Simulation summary

When Al1 Ga1 Pt1 Si1 Sr1 [C2, monoclinic] is calculated with DFT-LDA (remark: doubtful: it includes the strain energy of another functional's geometry), the ΔE_mix vs. I4mm SrPtAl2Si and I4mm SrPtGa2Si is 5.205 meV atom⁻¹.